Within PBEsol + spin-orbit coupling, face-centered cubic Pb is found to have a temperature coefficient of resistance (TCR) at room temperature of 0.34 % per K, a ρ(77 K) of 5.3 μΩ-cm, an electrical resistivity ρ at room temperature of a 8 nm wire oriented along the most favourable of the three axes of 34 μΩ-cm, a current-weighted carrier mean free path ℓ (300 K) of 4.2 nm, a τ_Drude (300 K) of 2.9 fs and a carrier thermal conductivity at room temperature according to the Wiedemann–Franz law of 34 W/mK.
Within r2SCAN, Fe4Nb5P4 (space group I4/m) is found to have a main component Vzz of the EFG tensor at Fe of 0.96 ×10²¹ V/m², an EFG asymmetry (Fe) of 0.87, a main component Vzz of the EFG tensor at P of 1.44 ×10²¹ V/m² and an EFG asymmetry (P) of 0.89.
AuPdZn6 (space group P4/mmm) was studied in r2SCAN, where its ⟨V_Bader⟩(Pd) equals 17.7 Å³, its ⟨V_Bader⟩(Au) equals 20.6 Å³ and its ⟨V_Bader⟩(Zn) equals 12.7 Å³.
Within r2SCAN, Au12Zn5Al2 (space group C2/m) is found to have a bare plasma frequency ωpl of 5.49 eV, a root mean square (RMS) electron velocity on the Fermi surface of 9.00 ×10⁵ m/s, a λ × ρ0 of 15.5 ×10⁻¹⁶ Ω m², a minimum plasma energy ħω_p of 5.33 eV, a maximum Drude plasma frequency of 5.63 eV and a ρλ along the most favorable axis of 15.0 ×10⁻¹⁶ Ω m².